- amorphous Se46Ge34Te20: r²SCAN+rVV10 (remark: a learned potential made the glass; its conductivities tend to be high) Cahill-Pohl minimum thermal conductivity at 300 K 0.27 W/(m K), Cahill-Pohl minimum thermal conductivity at high temperature 0.27 W/(m K), longitudinal speed of sound 2.27 km/s, transverse speed of sound 1.27 km/s
- amorphous SnO2–In2O3–GeO2 (68.6 mol% SnO2, 18.3 mol% In2O3, 13 mol% GeO2): r²SCAN+rVV10 (remark: a learned potential made the glass) Cahill-Pohl minimum thermal conductivity at 300 K 0.93 W/(m K), Cahill-Pohl minimum thermal conductivity at high temperature 1.0 W/(m K), longitudinal speed of sound 5.08 km/s, transverse speed of sound 2.59 km/s
- amorphous C64Si36 (density 2.043 g/cm³): r²SCAN+rVV10 (remark: a learned potential made the glass) Cahill-Pohl minimum thermal conductivity at 300 K 1.3 W/(m K), Cahill-Pohl minimum thermal conductivity at high temperature 1.8 W/(m K), longitudinal speed of sound 8.79 km/s, transverse speed of sound 5.26 km/s
- amorphous As27Ge27S26Se20: r²SCAN+rVV10 (remark: a learned potential made the glass; its conductivities tend to be high) Cahill-Pohl minimum thermal conductivity at 300 K 0.36 W/(m K), Cahill-Pohl minimum thermal conductivity at high temperature 0.37 W/(m K), longitudinal speed of sound 2.80 km/s, transverse speed of sound 1.56 km/s
- amorphous Sb53Ge14Se33: r²SCAN+rVV10 (remark: a learned potential made the glass; its conductivities tend to be high) Cahill-Pohl minimum thermal conductivity at 300 K 0.31 W/(m K), Cahill-Pohl minimum thermal conductivity at high temperature 0.31 W/(m K), longitudinal speed of sound 2.58 km/s, transverse speed of sound 1.42 km/s
- amorphous HfO2-La2O3 (molar ratio 88.3:11.7): r²SCAN+rVV10 (remark: a learned potential made the glass) Cahill-Pohl minimum thermal conductivity at 300 K 0.85 W/(m K), Cahill-Pohl minimum thermal conductivity at high temperature 0.93 W/(m K), longitudinal speed of sound 4.53 km/s, transverse speed of sound 2.42 km/s
- amorphous C42H23Si35 (density 2.383 g/cm³): r²SCAN+rVV10 (remark: a learned potential made the glass) Cahill-Pohl minimum thermal conductivity at 300 K 1.6 W/(m K), Cahill-Pohl minimum thermal conductivity at high temperature 2.5 W/(m K), longitudinal speed of sound 9.48 km/s, transverse speed of sound 5.91 km/s
- amorphous La2O3–Al2O3–TiO2–Nb2O5 (53.2 mol% La2O3, 19.8 mol% Al2O3, 19.8 mol% TiO2, 7.2 mol% Nb2O5): r²SCAN+rVV10 (remark: a learned potential made the glass) Cahill-Pohl minimum thermal conductivity at 300 K 0.84 W/(m K), Cahill-Pohl minimum thermal conductivity at high temperature 0.93 W/(m K), longitudinal speed of sound 4.97 km/s, transverse speed of sound 2.53 km/s
- amorphous Si50H33N17 at 1.855 g/cm³: r²SCAN+rVV10 (remark: a learned potential made the glass) Cahill-Pohl minimum thermal conductivity at 300 K 1.0 W/(m K), Cahill-Pohl minimum thermal conductivity at high temperature 1.2 W/(m K), longitudinal speed of sound 6.12 km/s, transverse speed of sound 3.62 km/s
- amorphous Hf73Ba27 oxynitride with 49% N: r²SCAN+rVV10 (remark: a learned potential made the glass) Cahill-Pohl minimum thermal conductivity at 300 K 0.69 W/(m K), Cahill-Pohl minimum thermal conductivity at high temperature 0.74 W/(m K), longitudinal speed of sound 4.10 km/s, transverse speed of sound 2.15 km/s
- amorphous Si0.8Y0.14Mg0.06O0.75N0.75: r²SCAN+rVV10 (remark: a learned potential made the glass) Cahill-Pohl minimum thermal conductivity at 300 K 1.3 W/(m K), Cahill-Pohl minimum thermal conductivity at high temperature 1.7 W/(m K), longitudinal speed of sound 7.56 km/s, transverse speed of sound 4.21 km/s
- amorphous ZnO-doped In2O3 (14.8 mol% ZnO): r²SCAN+rVV10 (remark: a learned potential made the glass) Cahill-Pohl minimum thermal conductivity at 300 K 0.86 W/(m K), Cahill-Pohl minimum thermal conductivity at high temperature 0.95 W/(m K), longitudinal speed of sound 4.85 km/s, transverse speed of sound 2.39 km/s
- amorphous Al0.52Hf0.32Si0.16O1.49N0.17: r²SCAN+rVV10 (remark: a learned potential made the glass) Cahill-Pohl minimum thermal conductivity at 300 K 1.1 W/(m K), Cahill-Pohl minimum thermal conductivity at high temperature 1.3 W/(m K), longitudinal speed of sound 5.78 km/s, transverse speed of sound 3.12 km/s
- amorphous Si15As5Te50S30: r²SCAN+rVV10 (remark: a learned potential made the glass; the alloy has partly unmixed; its conductivities tend to be high) Cahill-Pohl minimum thermal conductivity at 300 K 0.24 W/(m K), Cahill-Pohl minimum thermal conductivity at high temperature 0.25 W/(m K), longitudinal speed of sound 2.18 km/s, transverse speed of sound 1.18 km/s
- amorphous TiO2-Nb2O5-PbO (molar ratio 89:4.7:6.3): r²SCAN+rVV10 (remark: a learned potential made the glass) Cahill-Pohl minimum thermal conductivity at 300 K 1.1 W/(m K), Cahill-Pohl minimum thermal conductivity at high temperature 1.3 W/(m K), longitudinal speed of sound 5.84 km/s, transverse speed of sound 3.08 km/s
- amorphous HfO2–Al2O3–Ta2O5 (73.4 mol% HfO2, 15.8 mol% Al2O3, 10.8 mol% Ta2O5): r²SCAN+rVV10 (remark: a learned potential made the glass) Cahill-Pohl minimum thermal conductivity at 300 K 0.96 W/(m K), Cahill-Pohl minimum thermal conductivity at high temperature 1.1 W/(m K), longitudinal speed of sound 4.85 km/s, transverse speed of sound 2.63 km/s
- amorphous Ga2O3–SnO2–In2O3–ZnO (25 mol% Ga2O3, 33.3 mol% SnO2, 13.9 mol% In2O3, 27.8 mol% ZnO): r²SCAN+rVV10 (remark: a learned potential made the glass) Cahill-Pohl minimum thermal conductivity at 300 K 0.95 W/(m K), Cahill-Pohl minimum thermal conductivity at high temperature 1.1 W/(m K), longitudinal speed of sound 5.14 km/s, transverse speed of sound 2.63 km/s
- amorphous Y2O3-HfO2 (molar ratio 81.8:18.2): r²SCAN+rVV10 (remark: a learned potential made the glass) Cahill-Pohl minimum thermal conductivity at 300 K 0.93 W/(m K), Cahill-Pohl minimum thermal conductivity at high temperature 1.1 W/(m K), longitudinal speed of sound 5.51 km/s, transverse speed of sound 2.85 km/s
- amorphous B77C12Si6N5 at 1.938 g/cm³: r²SCAN+rVV10 (remark: a learned potential made the glass) Cahill-Pohl minimum thermal conductivity at 300 K 1.7 W/(m K), Cahill-Pohl minimum thermal conductivity at high temperature 2.8 W/(m K), longitudinal speed of sound 10.6 km/s, transverse speed of sound 6.64 km/s
- amorphous Si38H29C21N12 at 2.510 g/cm³: r²SCAN+rVV10 (remark: a learned potential made the glass) Cahill-Pohl minimum thermal conductivity at 300 K 1.6 W/(m K), Cahill-Pohl minimum thermal conductivity at high temperature 2.4 W/(m K), longitudinal speed of sound 9.19 km/s, transverse speed of sound 5.56 km/s
- amorphous (Na2O)0.339(SiO2)0.661: r²SCAN+rVV10 (remark: a learned potential made the glass) Cahill-Pohl minimum thermal conductivity at 300 K 0.92 W/(m K), Cahill-Pohl minimum thermal conductivity at high temperature 1.0 W/(m K), longitudinal speed of sound 5.03 km/s, transverse speed of sound 2.82 km/s
- amorphous B61H23N16 at 2.078 g/cm³: r²SCAN+rVV10 (remark: a learned potential made the glass) Cahill-Pohl minimum thermal conductivity at 300 K 1.9 W/(m K), Cahill-Pohl minimum thermal conductivity at high temperature 3.6 W/(m K), longitudinal speed of sound 11.0 km/s, transverse speed of sound 6.49 km/s
- amorphous B57C25N18 at 1.877 g/cm³: r²SCAN+rVV10 (remark: a learned potential made the glass) Cahill-Pohl minimum thermal conductivity at 300 K 1.6 W/(m K), Cahill-Pohl minimum thermal conductivity at high temperature 2.6 W/(m K), longitudinal speed of sound 10.2 km/s, transverse speed of sound 5.81 km/s